## (Y0.65Sc0.35)2Si2O7 [C2/m], chemically disordered alloy
DFT (r2SCAN) results
remark: The cell didn't keep the structure that is given, since the atoms of one kind of site moved 0.11 Å together, so its values are those of a distorted form
mean lengths of the given structures bonds (Y–O): 2.27 Å
mean lengths of the given structures bonds (Sc–O): 2.14 Å

## SnTe0.233Sb0.767 [Fm-3m], chemically disordered alloy
r2SCAN+rVV10 results
remark: The cell didn't keep the structure that is given, since the atoms of one kind of site moved 0.16 Å together and it was strained by 5%, so its values are those of a distorted form
mean lengths of the given structures bonds (Sn–Te): 3.17 Å
mean lengths of the given structures bonds (Sn–Sb): 3.10 Å

## Hg0.633Ru0.367S [F-43m], chemically disordered alloy
r2SCAN+rVV10 results
remark: The cell didn't keep the structure that is given, since its atoms moved up to 1.6 Å from their sites, so its values are those of a distorted form
mean lengths of the given structures bonds (Hg–S): 2.64 Å
mean lengths of the given structures bonds (Ru–S): 2.27 Å